First-principles data

r2SCAN run on Be2RbPH2 in Cmcm, no. 63 finished: rms displacement at 298 K (P, a) = 0.129 Å, rms displacement at 298 K (P, b) = 0.106 Å, rms displacement at 298 K (P, c) = 0.105 Å, rms displacement at 298 K (H, a) = 0.164 Å, rms displacement at 298 K (H, b) = 0.199 Å, rms displacement at 298 K (H, c) = 0.146 Å
r2SCAN+rVV10 run on ScBiSe3 in P21/m, no. 11 finished: rms displacement at 298 K (Se, a) = 0.104 Å, rms displacement at 298 K (Se, b) = 0.100 Å, rms displacement at 298 K (Se, c) = 0.125 Å
r2SCAN run on Sc6BiO12 in R-3, no. 148 finished: rms displacement at 298 K (Bi, c) = 0.062 Å, rms displacement at 298 K (Bi, perpendicular to c) = 0.059 Å, rms displacement at 298 K (Sc, c) = 0.076 Å, rms displacement at 298 K (Sc, perpendicular to c) = 0.080 Å, rms displacement at 298 K (O, c) = 0.084 Å, rms displacement at 298 K (O, perpendicular to c) = 0.092 Å
r2SCAN run on La3MnAlS7 in P63 finished: rms displacement at 298 K (S, c) = 0.097 Å, rms displacement at 298 K (S, perpendicular to c) = 0.093 Å